Calculated properties

Formula  Space group  Functional  Result
tetragonal In2GaP3  I-4m2, No. 119  SevenNet-0 (machine-learned potential)  cell volume V (Z = 2) 293.2 Å³; volume per atom 24.43 Å³
orthorhombic Sc2Sn2O7  Pmmn, No. 59  r2SCAN+rVV10  unit-cell volume (22 atoms) 250.6 Å³